Calculated properties

LDA run on ordered In0.25Ga1.25Al0.5O3 (space group P1, no. 1) (remark: doubtful: it includes the strain energy of another functional's geometry) finished: energy relative to the composition-weighted average of In3AlO6 and Ga3AlO6 in their R-3 forms = 15.09 meV per atom